Simulation summary

Calculations on KCoIrCl6 [C2] with r²SCAN+U+rVV10 yield a magnitude of the Co spin magnetic moment with spin-orbit coupling of 2.67 μ_B and a total spin moment M_spin with spin–orbit coupling (SOC) of 3.00 μB per formula unit. With r²SCAN+U, we obtain for NaBaNpBr6 [P-31c] a magnitude of the Np spin magnetic moment with spin-orbit coupling of 3.65 μ_B and a total spin moment M_spin with spin–orbit coupling (SOC) of 3.88 μB per formula unit. With r²SCAN+rVV10, we obtain for Nb3MoTe8 [Pm] a magnitude of the Mo spin magnetic moment with spin-orbit coupling of 0.35 μ_B. Calculations on AgMnTeO6 [P-31c] with r2SCAN yield a magnitude of the Ag spin magnetic moment with spin-orbit coupling of 0.45 μ_B, a magnitude of the Mn spin magnetic moment with spin-orbit coupling of 2.45 μ_B and a total spin moment M_spin with spin–orbit coupling (SOC) of 2.01 μB per formula unit.